Computed values

## Ca4Bi2N in I4/mmm
r2SCAN+rVV10 results
heat of formation: -1.11 eV/atom